According to self-consistent phonons (a learned potential corrected by r2SCAN+rVV10, on DFT's structure as the potential relaxed it when warm), Pb2CdSn2Te5 [R-3m, #166] (temperature: 600) has a temperature above which the structure is dynamically stable by SCPH with a machine-learning potential corrected to r2SCAN of 0.0 K.